Simulation summary

RbFeO2 in Fd-3m was studied in r2SCAN+U, where its ΔE_f equals -1.7 eV/atom.
Within r²SCAN, LiMnCoAs in F-43m is found to have a ΔE_f of -0.2 eV/atom.
hafnium copper silicide (HfCuSi) in Pnma, orthorhombic was studied in r²SCAN, where its ΔE_f equals -0.6 eV/atom.
LiBiO2 in P-3m1 was studied in r2SCAN+rVV10, where its ΔE_f equals -1.4 eV/atom.